Computed values

Pna2₁ MgSiN₂ (100)/Fd3̄m Ge (100) interface
functional: r2SCAN+rVV10
ideal work of separation: 1.63 J/m^2
shortest interatomic distance across the interface: 1.89 Å
dipole-induced potential shift at the interface: -0.314 eV

Fm3̄m ThSe (100)/C2/m As₂Te₃ (100) interface
functional: r2SCAN+rVV10
remark: this method failed a lab check: work of separation
ideal work of separation: 0.52 J/m^2